Calculated properties

- orthorhombic Y₃Ag₃Al₈ (space group No. 71): r2SCAN nearest-neighbour bond length d(Ag–Al) 2.60 Å, dNN(Al–Al) 2.60 Å, nearest-neighbour bond length d(Y–Al) 3.10 Å